trigonal Np2CmO6 (P-3m1) | r2SCAN | formation energy: -3.55 eV/atom
tetragonal CaCu2Ge2 (I4/mmm) | r2SCAN | vibrational free energy (50 K): 29 meV/atom | vibrational free energy (100 K): 25 meV/atom | vibrational free energy (200 K): 5 meV/atom | vibrational free energy (298 K): -26 meV/atom | vibrational free energy (600 K): -164 meV/atom | vibrational free energy (1000 K): -407 meV/atom
trigonal Br6PbSbTl (P-31c) | r2SCAN+rVV10 (remark: has imaginary modes) | most imaginary phonon frequency: -20 cm-1 | highest phonon frequency: 184 cm-1
hexagonal Mo2SeTe3 (P-6m2) | r2SCAN+rVV10 | density: 7.44 g/cm³ | energy above competing phases: 23 meV/atom | cohesive energy: 4.10 eV/atom
Tb3NiSi2 (Pnma) | r2SCAN (remark: metallic, and in good metals electrons carry most of the heat) | bulk over shear modulus: 1.69 | longitudinal sound speed: 4.46 km/s | transverse sound speed: 2.57 km/s | mean sound speed: 2.85 km/s | Debye temperature: 303 K | minimum lattice thermal conductivity: 0.68 W/(m K)
hexagonal IrRu3 (P63/mmc) | Meep, on r2SCAN | contrast of the mask's dense lines: 91.4 % | mask's difference in best focus between two pitches: 15.7 nm
CuZn2F8 (C2/m) | r2SCAN | shear modulus: 28.2 GPa | Young's modulus: 75.5 GPa | Poisson ratio: 0.34 | density: 4.67 g/cm³ | hydrostatic bulk modulus: 72.7 GPa | universal anisotropy index: 2.4
cubic BaGe2S5 (Fd-3m) | r2SCAN+rVV10 | electron effective mass: 1.20 m_e
NbZn2Ga (P4/mmm) | r2SCAN | quadrupole coupling size (Zn): 18.5 MHz | highest NQR line (Zn): 5.41 MHz | field gradient Vzz (Ga): 9.80 ×10²¹ V/m² | field gradient's asymmetry (Ga): 0.00 | quadrupole coupling size (Ga): 40.5 MHz | highest NQR line (Ga): 20.3 MHz
monoclinic B6Ba2H4O13 (P21), on the r2SCAN structure | GLLB-SC | calculated band gap: 9.65 eV
NiPo2 (P-3m1) | r2SCAN+rVV10 | volume: 25.2 Å³/atom
triclinic CuK3O3 (P-1) | r2SCAN | electron effective mass: 17.00 m_e